| Compound | System | Functional | Energy of cleavage [J/m^2] |
|---|---|---|---|
| 3R-gallium monoselenide | sheet, thickness of 2 layers | PET-OMat-S+D3(BJ) (machine-learned potential) | 0.3 |